Simulation summary

tetragonal ZnInAlSe4 in I-4, hole transport / r2SCAN + spin-orbit coupling / absolute Seebeck coefficient S(T = 300 K) at doping level N = 1e+18 cm⁻³ 493 μV/K / absolute Seebeck coefficient S(T = 300 K) at doping level N = 1e+19 cm⁻³ 307 μV/K / absolute Seebeck coefficient S(T = 300 K) at doping level N = 1e+20 cm⁻³ 166 μV/K / absolute Seebeck coefficient S(T = 300 K) at doping level N = 1e+21 cm⁻³ 72 μV/K
6R-CaSi2 in R-3m, hole transport / HSE06 + spin-orbit coupling / absolute Seebeck coefficient S(T = 300 K) at doping level N = 1e+18 cm⁻³ -11 μV/K / absolute Seebeck coefficient S(T = 300 K) at doping level N = 1e+19 cm⁻³ -11 μV/K / absolute Seebeck coefficient S(T = 300 K) at doping level N = 1e+20 cm⁻³ -11 μV/K / absolute Seebeck coefficient S(T = 300 K) at doping level N = 1e+21 cm⁻³ -12 μV/K